1. BaLa2ZnS5 [No. 140]: r2SCAN+rVV10 unit-cell volume (36 atoms) 864.0 Å³
2. TiSnSe4O12 [No. 2]: DFT-PBEsol volume of the unit cell (18 atoms) 260.0 Å³
3. Na3InP2O8 [No. 12]: SevenNet-0+D3(BJ) (machine-learned potential) cell volume V (Z = 2) 334.0 Å³
4. fcc Al: DFT-PBE unit cell volume 65.99 Å³, number of atoms in the cell 4
5. Cs2Li3GaO4 [No. 72]: DFT-PBE volume of the unit cell (Z = 4) 617.6 Å³, volume per atom 15.44 Å³
6. VCu2Bi [No. 25]: r2SCAN+rVV10 cell volume V (80 atoms) 1358 Å³, volume per atom 16.98 Å³
7. YZn2O6 [P-31m]: DFT-r2SCAN unit cell volume 106.9 Å³, number of formula units Z 1, volume per atom 11.88 Å³
8. InGaAlSb3 [No. 44]: DFT-PBE volume of the unit cell 386.0 Å³, number of atoms in the cell 12